Simulation summary

With r²SCAN+rVV10 with HSE06 band edges, we obtain for N substituting for Te in wurtzite CdTe (in the growth that favours it most) a defect formation energy of the 0 charge state for EF at the valence band edge of 3.58 eV and a defect formation energy of the -1 charge state for EF at the valence band edge of 3.65 eV.
Calculations on NbCrMnGaC2 (space group P-6m2, #187) with PBEsol yield a net magnetization of 0.0 Bohr magnetons per atom.
With r2SCAN, we obtain for dilute-limit Ir incorporation in YNiGa2 (space group Cmcm, #63) (remark: it replaces Ni; with a chemical potential of -0.46 eV for the replaced atom) an enthalpy of solution from the pure element of -0.98 eV.
Calculations on SrSn (space group Cmcm, #63) with r2SCAN yield a CIE L* of 73, a CIELAB a* of 3, a color parameter b* of -1 and a CIELAB chroma C* of 3.